Calculated properties

With PBEsol, we obtain for ScRhPtIn [I-4m2] a conventional cell volume (8 atoms) of 131.9 Å³ and a volume per atom of 16.49 Å³.